Computed values

triclinic AuF6Sn (space group P-1) by r2SCAN+rVV10 → Au 5d electron count per atom (filled states) 9.1, normalized first moment of the occupied Au 5d projected density of states about the VBM -1.93 eV, Sn 5s electron count per atom (filled states) 0.5, normalized first moment of the occupied Sn 5s projected density of states about the VBM -7.50 eV, Sn 5p electron count per atom (filled states) 0.6, normalized first moment of the occupied Sn 5p projected density of states about the VBM -5.04 eV